First-principles data

tetragonal Cs1 F6 K1 Mg2 [#123]; r2SCAN, Reuss's bound at 300 K; BR (300 K, r2SCAN): 67.9 GPa
hexagonal B1 Ge3 Zr5 [#193]; r2SCAN, Reuss's bound at 300 K; BR (300 K, r2SCAN): 131.2 GPa
Fe3PtN [Pm-3m]; r2SCAN+rVV10, Reuss's bound at 300 K; BR (300 K, r2SCAN): 211.1 GPa
CaCd3Ge4P8 [P-4]; r2SCAN, Reuss's bound at 300 K; BR (300 K, r2SCAN): 66.4 GPa